Zn3InFeO6 (R3m, #160) by r²SCAN (remark: doubtful) → cell volume (hexagonal axes, 33 atoms) 395.0 Å³, volume per atom 11.97 Å³
2H-CuGaO2 (P63/mmc) by PET-OMAD-S (machine-learned potential) → unit-cell volume 87.27 Å³, number of atoms in the cell 8
Mn4Pt2ZnCu (C222, #21) by PBEsol → conventional cell volume 208.7 Å³, number of atoms in the cell 16
FePd2Pt2 (I4/mmm) by r²SCAN → unit cell volume 146.1 Å³, number of atoms in the cell 10, volume per atom 14.61 Å³
Co7Au (Fm-3m) by LDA → conventional cell volume (32 atoms) 353.8 Å³
Nb5SiC6 (P31m, #157) by LDA → cell volume (12 atoms) 148.0 Å³
LaNiCuSi2 (I-4m2) by TM → conventional cell volume (10 atoms) 162.0 Å³
Ni2O(SeO4) (I4_1/amd, #141) by r²SCAN+U → unit-cell volume (32 atoms) 378.6 Å³
Mg2Rh3In (Cmmm) by WC → unit cell volume 185.7 Å³, number of atoms in the cell 12
Li3GeBO5 (Pna2_1, #33) by r²SCAN → cell volume V (40 atoms) 358.0 Å³, volume per atom 8.950 Å³
LiBaP (P63/mmc) by MACE-MPA-0 (machine-learned potential) → unit cell volume (Z = 2) 153.3 Å³, volume per atom 25.55 Å³
PtNi3Si8 (Cmmm, #65) by PET-OMat-S (machine-learned potential) → cell volume 338.9 Å³, number of formula units Z 2
InGaAsP (R3m, #160) by r²SCAN+rVV10 → unit-cell volume (hexagonal axes) 287.9 Å³, number of atoms in the cell 12
Pb2HfNbO6 (P4/mmm, #123) by CHGNet 0.3.0 (machine-learned potential) → volume of the conventional unit cell 141.2 Å³, number of atoms in the cell 10
HfSSe (P3m1, #156) by LDA → unit cell volume 65.86 Å³, number of atoms in the cell 3
CsCdP (P-6m2, #187) by HSE06 → unit cell volume 98.89 Å³, number of atoms in the cell 3, volume per atom 32.96 Å³
K7LiS4 (P-43m, #215) by PBEsol → volume of the conventional unit cell 372.0 Å³, number of formula units Z 1
AgCu2 (I4/mmm, #139) by EAM (force field) → unit-cell volume (Z = 2) 82.05 Å³
H2InCl5 (P1, #1) by r²SCAN+D3(BJ) → cell volume (Z = 1) 191.9 Å³, volume per atom 23.99 Å³
HfZrTaNbSn2 (C2, #5) by PET-OMat-S (machine-learned potential) → unit-cell volume 255.1 Å³, number of formula units Z 2
BaMgO2 (P3121) by WC → volume of the unit cell 203.7 Å³, number of formula units Z 3
K2NiCl6 (Fm-3m, #225) by PBE → volume of the unit cell (36 atoms) 942.8 Å³, volume per atom 26.19 Å³
Zr2N2Te (C2/c, #15) by r²SCAN → unit-cell volume (60 atoms) 1170 Å³, volume per atom 19.50 Å³
Ga2AlBN4 (Cm, #8) by PET-OMAD-S (machine-learned potential) → volume of the conventional unit cell 155.1 Å³, number of formula units Z 2
Ni3MnO4 (Cmmm, #65) by r²SCAN+U → unit cell volume 153.0 Å³, number of atoms in the cell 16, volume per atom 9.560 Å³
NiCuAl (I4mm, #107) by PW91 → cell volume V 73.19 Å³, number of atoms in the cell 6
half-Heusler TaFeSb (F-43m) by PET-OMat-S+D3(BJ) (machine-learned potential) → unit cell volume 204.7 Å³, number of formula units Z 4
Na2Al2SnO6 (P-31m) by r²SCAN → unit cell volume (11 atoms) 124.8 Å³
C5H4OS2 (P-1, #2) by r²SCAN+D4 → unit cell volume (Z = 2) 299.3 Å³
Ba4HfBi4 (P-43n, #218) by r²SCAN+rVV10 → unit-cell volume 3102 Å³, number of atoms in the cell 72
ZnScAlSnN4 (Pm, #6) by LAK → cell volume V 106.2 Å³, number of atoms in the cell 8
Cs2GeS4 (C2/m, #12) by r²SCAN+rVV10 → volume of the conventional unit cell (Z = 4) 888.7 Å³